Q: What does r2SCAN give for Mo2NbSi6 (space group C222)?
A: The real part ε1 of the complex permittivity for 633 nm light is 22 and the ε″(633 nm) is 23.

Q: What does r2SCAN give for AlInAu2Ca (space group P4/nmm)?
A: The real part ε1 of the complex permittivity for 633 nm light is -15 and the ε″(633 nm) is 19.

Q: What does r2SCAN give for Pd8La3Sr (space group P3m1)?
A: The real part ε1 of the complex permittivity for 633 nm light is 1.2 and the ε″(633 nm) is 21.

Task: estimate the r2SCAN result for ZnPd2Zr3 (space group P4mm).
Answer: real part ε1 of the complex permittivity for 633 nm light -0.84 and ε″(633 nm) 22

Q: What does r²SCAN+rVV10 give for Y6SiP2Te3 (space group C2/m)?
A: The real part ε1 of the complex permittivity for 633 nm light is 6.4 and the ε″(633 nm) is 7.8.

Task: estimate the r2SCAN result for Au5AgBa6 (space group Immm).
Answer: real part ε1 of the complex permittivity for 633 nm light -0.79 and ε″(633 nm) 6.0

Task: estimate the r2SCAN result for RuNi2Ta (space group I4/mmm).
Answer: real part ε1 of the complex permittivity for 633 nm light 7.6 and ε″(633 nm) 29

Q: What does r2SCAN give for Cr2TeSe2 (space group Immm)?
A: The real part ε1 of the complex permittivity for 633 nm light is 5.9 and the ε″(633 nm) is 10.